{"formula": "Mg3Hg2S4Te", "sg": "Imm2", "xc": "PBEsol", "conventional cell volume [Å³]": 507.5, "number of formula units Z": 2, "volume per atom [Å³]": 25.38}
{"formula": "Pd3PtSi2", "sg": "Pmc21", "xc": "r²SCAN", "volume of the conventional unit cell (Z = 2) [Å³]": 171.1, "volume per atom [Å³]": 14.26}
{"formula": "niobium tetrachloride", "sg": "Immm", "xc": "PBE", "volume of the unit cell (Z = 4) [Å³]": 634.6}
{"formula": "TiSnO4", "sg": "I41md", "xc": "LDA", "conventional cell volume [Å³]": 266.3, "number of atoms in the cell": 24, "volume per atom [Å³]": 11.10}
{"formula": "Mg5Ni", "sg": "P4/mmm", "xc": "PET-OMat-S (machine-learned potential)", "unit cell volume (Z = 1) [Å³]": 117.5}
{"formula": "FeCu3", "sg": "P4/mmm", "xc": "EAM (force field)", "remark": "doubtful", "conventional cell volume [Å³]": 47.71, "number of atoms in the cell": 4}
{"formula": "Ti2CuAl", "sg": "Pmmm", "xc": "PBEsol", "unit cell volume [Å³]": 58.75, "number of formula units Z": 1, "volume per atom [Å³]": 14.69}
{"formula": "CrAs2", "sg": "Pnnm", "xc": "r²SCAN", "remark": "not the ground state; doubtful: it relaxed to a cell whose proportions differ from the given one's by over 8%", "unit-cell volume (Z = 2) [Å³]": 109.9}
{"formula": "B2 AgMg", "sg": "Pm-3m", "xc": "r²SCAN", "unit-cell volume [Å³]": 35.92, "number of formula units Z": 1, "volume per atom [Å³]": 17.96}
{"formula": "MoSi", "sg": "P213", "xc": "PBE", "volume of the conventional unit cell [Å³]": 115.8, "number of formula units Z": 4}
{"formula": "silver aluminum telluride", "sg": "P3m1", "xc": "PET-MAD-S 1.6 (machine-learned potential)", "unit cell volume (4 atoms) [Å³]": 125.1, "volume per atom [Å³]": 31.27}
{"formula": "W2Rh4CuNi", "sg": "P4/nmm", "xc": "r²SCAN", "unit-cell volume (Z = 2) [Å³]": 217.1}